DFT results

At the PET-OMat-S (machine-learned potential) level, Al₂Pt₂Lu (P4/nmm) shows a unit cell volume (10 atoms) of 181.0 Å³.
At the HSE06 level, ReNbBiO₆ (P1̄) shows a unit cell volume of 228.1 Å³ and a number of atoms in the cell of 18.
According to PET-OMat-S (machine-learned potential), MnFe5 (P6/mmm) has a unit cell volume of 64.63 Å³ and a number of formula units Z of 1.
According to PBEsol, LaCoC2 (P41) has a unit cell volume of 209.8 Å³, a number of formula units Z of 4 and a volume per atom of 13.12 Å³.
According to optB86b-vdW, Au₄HgPbS₄ (C2) has a unit cell volume of 467.4 Å³ and a number of formula units Z of 2.
According to PBEsol, Au₃Zn₃Rh₄Y₆ (Amm2) has a unit cell volume of 636.1 Å³ and a number of formula units Z of 2.
At the TM level, Pd₅Ta (P2/m) shows a unit cell volume of 89.98 Å³, a number of formula units Z of 1 and a volume per atom of 15.00 Å³.
According to PET-OMat-S (machine-learned potential), AlNi₆Mn (P4/mmm) has a unit cell volume of 89.50 Å³ and a number of atoms in the cell of 8.
At the PBEsol level, Sr₂Li₃NaO₄ (Cm) shows a unit cell volume of 255.5 Å³ and a number of atoms in the cell of 20.
At the PBEsol level, MnHgBeSe₃ (Imm2) (remark: not the ground state) shows a unit cell volume of 274.9 Å³, a number of atoms in the cell of 12 and a volume per atom of 22.91 Å³.
According to r2SCAN, HfPdGe (Pnma) has a unit cell volume of 201.1 Å³ and a number of atoms in the cell of 12.
At the SevenNet-0 (machine-learned potential) level, CoMn₃B₂ (Fmm2) shows a unit cell volume of 213.5 Å³ and a number of atoms in the cell of 24.
According to TM, ScNi2In (Fm-3m) has a unit cell volume of 238.9 Å³, a number of formula units Z of 4 and a volume per atom of 14.93 Å³.
At the HSE06 level, RuSn₄P₄ (P1) shows a unit cell volume (Z = 1) of 196.6 Å³.
According to rev-vdW-DF2, Al₃B₃N₄Sb₂ (P3m1) has a unit cell volume (12 atoms) of 183.9 Å³ and a volume per atom of 15.33 Å³.
According to PBEsol, SrBrI (P4/nmm) has a unit cell volume of 199.8 Å³ and a number of atoms in the cell of 6.